First-principles data

1. orthorhombic VIrPd₂ (Ama2, No. 40): r2SCAN convex hull distance ΔE_hull 86 meV atom⁻¹, cohesive energy 5.28 eV atom⁻¹, DOS at the Fermi level 0.89 per eV per atom, band value of the electronic specific heat coefficient 8.36 mJ/(mol K²), density 13.36 g cm⁻³, formation energy with SOC -0.285 eV atom⁻¹